Calculated properties

r²SCAN predicts that a dilute Y solute in orthorhombic PtSi [Pnma] (remark: it replaces Si) has an E_sol at the solubility limit of 2.38 eV and a ΔV of 12.3 Å³ per solute atom.
TPSS gives Pb₂MgSn₂Se₅ [R3̄m] (remark: doubtful: it includes the strain energy of another functional's geometry) an E_form of -0.68 eV/atom.
r²SCAN+rVV10 predicts that C₆H₁₆F₂N₄O₂ [P1] has an E_form of -0.57 eV/atom.
HSE06 predicts that CaMgNiF6 [P-31c] has a largest sphere-integrated Ni moment magnitude of 1.76 μ_B.
r²SCAN+rVV10 gives CuMnGaS₃(010) [Cm] a semilocal electron affinity χ = E_vac − E_C of 4.05 eV and a surface semilocal IP of 5.29 eV.
r²SCAN0 predicts that wurtzite-derived ZnSiN₂ has a calculated direct band gap of 6.35 eV.
r²SCAN+rVV10 with HSE06 band edges predicts that the BiITe/WSe₂ vdW heterojunction (remark: this method failed a lab check: barrier for holes) has a valence band step from BiITe to WSe₂ of 0.530 eV.
r²SCAN+rVV10 with HSE06 band edges gives the Ge_As defect in As₂Se₂S [C2/m] (4i site at (0.11, 0, 0.42), under the growth conditions most favorable for the defect) a formation energy (E_F = E_g/2) of 0.37 eV.
r²SCAN with HSE06 band edges gives Mo on Ca's site in scheelite-type CaMoO4 [I41/a] (remark: further charges may be stable) a ZPL energy for hole capture by the +1 charge state of 2.79 eV, a relaxation energy E_rel (hole capture, initial charge +1) of 0.99 eV, a mean energy of the phonons coupled to hole capture by a centre of charge +1 of 60 meV, a classical barrier for nonradiative hole capture in charge state +1 of 0.82 eV, a PL band maximum ħω_max for radiative capture of a VBM hole in charge state +1 of 1.80 eV and an emission FWHM at 300 K for hole capture in charge state +1 of 0.63 eV.
phonons at Γ and the response to a field (r²SCAN+rVV10) gives HgW₂Se₄ [P3̄m1] (temperature: 600, bands: hse06, carriers: electrons, doping: 19) a static relative permittivity supplied to AMSET of 13.4 and an effective polar optical phonon energy ħω_po of 17 meV.
r²SCAN gives Hf₃Cu₆Ga₅ [Immm] an interband part of Im ε(ω) at a photon energy of 0.5 eV of 68, an interband part of Im ε(ω) at a photon energy of 0.75 eV of 48, an interband part of Im ε(ω) at a photon energy of 1 eV of 35, an interband part of Im ε(ω) at a photon energy of 1.25 eV of 29, an interband part of Im ε(ω) at a photon energy of 1.5 eV of 25 and an interband part of Im ε(ω) at a photon energy of 2 eV of 17.
PET-OMAD-S (machine-learned potential) gives RbBeAs [P6₃/mmc] a minimum optical phonon frequency ω_min at the Γ point (imaginary modes negative) of 64.19 cm^-1.
r²SCAN+rVV10 predicts that Tl₂CeTmSe₄ [P2/m] has a hole effective mass along the b axis of 24 m_e.
r²SCAN gives Y2AuZn3Ga4 [P-4m2] a mean net atomic charge of Y from Bader analysis of 1.68 e, a mean net atomic charge of Au from Bader analysis of -1.16 e, a mean net atomic charge of Zn from Bader analysis of -0.32 e and a mean net atomic charge of Ga from Bader analysis of -0.31 e.
r²SCAN+rVV10 predicts that Am3N2 [P-3m1] has a density of states at the Fermi level with spin-orbit coupling of 0.90 per eV per atom.
r²SCAN+rVV10 predicts that Cr (110) on top of Mo₂C (111) has a separation work of 3.57 J/m^2, a work of adhesion W_ad (at most 2γ_metal) of 3.57 J/m^2, a Young's contact angle of 82 degrees and an interfacial separation of 1.22 Å.
r²SCAN+rVV10 gives La₈GeAs₅ [I4̄] a La 5d partial density of states at the Fermi level per eV per La atom of 1.45, a La 4f partial density of states at the Fermi level per eV per La atom of 0.15, a Ge 4s partial density of states at the Fermi level per eV per Ge atom of 0.011, a Ge 4p partial density of states at the Fermi level per eV per Ge atom of 0.26, an As 4s partial density of states at the Fermi level per eV per As atom of 0.009 and an As 4p partial density of states at the Fermi level per eV per As atom of 0.15.
r²SCAN predicts that MgAgAs-type TmAuSn has an electron occupation of the 5d subshell per thulium atom of 2.2, an occupied Tm 5d band center relative to the valence band maximum of -3.05 eV, an electron occupation of the 5d subshell per gold atom of 9.5, an occupied Au 5d band center relative to the valence band maximum of -5.76 eV, an electron occupation of the 5s subshell per tin atom of 1.4 and an occupied Sn 5s band center relative to the valence band maximum of -7.90 eV.
r²SCAN+rVV10 predicts that P63/mmc MgMoN2(10-12) on Pnma SrZrO3(010) has an ideal work of separation (W_sep) of 1.87 J/m^2, a minimum distance across the interface d_min of 2.02 Å and an interface dipole (ID) of 1.24 eV.
r²SCAN+rVV10 with HSE06 band edges predicts that Cd (0001) on top of Li₃PO₄ (010) has an n-type barrier height of 4.19 eV.
r²SCAN+rVV10 with HSE06 band edges predicts that the Br_Te defect in Rb₂Te₃ [Pnma] (Wyckoff position 4c at (0.01, 0.25, 0.7), growth conditions giving the defect its lowest formation energy) has a formation energy (E_F = E_g/2) of 0.86 eV.
HSE06 predicts that Se on Si's site in amorphous Si3N4 (mean over sites) (remark: this method failed its lab check in oxides; a learned potential made the glass) has a (1+/0) level relative to the valence band maximum of 0.47 eV, a (1+/0) level's depth below the conduction band minimum of 3.74 eV, a (0/1-) level relative to the valence band maximum of 2.21 eV and a (0/1-) level's depth below the conduction band minimum of 2.00 eV.
r²SCAN gives Co₇Pd [P6̄m2] a crystallographic density D_x of 9.54 g/cm3, a cohesive energy per atom of 4.59 eV/atom and a DOS at E_F of 0.84 per eV per atom.
MACE-MPA-0 (machine-learned potential) predicts that a 2D sheet of GeSb₂Te₄ (+2% uniaxial strain along the shortest lattice vector, other dimensions fixed) has a total energy per atom referenced to zero strain of 1.792 meV atom⁻¹ and a σ_2D (uniaxial, tensile positive) of 1.229 N/m.
r²SCAN+rVV10 with HSE06 band edges predicts that a MgF₂ (110) [P4₂/mnm]/AlN (101̄0) [P6₃mc] junction has a valence band step from AlN to MgF₂ of -4.07 eV and a conduction band step from AlN to MgF₂ of -0.0801 eV.
r²SCAN predicts that TiMn₂Pt₃ [Cmmm] has a calculated band gap including spin-orbit coupling of 0.00 eV.
r²SCAN+U gives a randomly substituted solid solution of V₀.₇₅Cr₀.₂₅O₂ [Pmma] an average magnitude of the local Cr spin moment (atomic spheres) of 2.33 μ_B and an average magnitude of the local V spin moment (atomic spheres) of 0.62 μ_B.
r²SCAN predicts that Mg₃InGa₇ [Cmcm] has a mean Mg Bader volume of 7.9 Å³, a mean In Bader volume of 30.8 Å³ and a mean Ga Bader volume of 23.7 Å³.
r²SCAN gives Rb₃PbF₆ [P2₁/c] a formation energy relative to the convex hull of 46 meV atom⁻¹, a cohesive energy per atom of 3.72 eV/atom, a crystallographic density D_x of 4.49 g/cm3 and an energy of formation including the spin-orbit interaction of -2.650 eV/atom.
r²SCAN predicts that the (10-10) surface of CaIrO3 [P6322] (ending in Ca over 2 O) has a direction-averaged surface stress (tensile positive) of 0.0 N/m.
r²SCAN predicts that DyNi₄Cd [F4̄3m] has a nearest-neighbour spacing d(Ni–Ni) of 2.44 Å, a minimum Dy–Ni interatomic distance of 2.88 Å and a minimum Ni–Cd interatomic distance of 2.88 Å.
r²SCAN+rVV10 predicts that Cd2ZnS3 [P63mc] has a V/N of 23.1 Å^3/atom.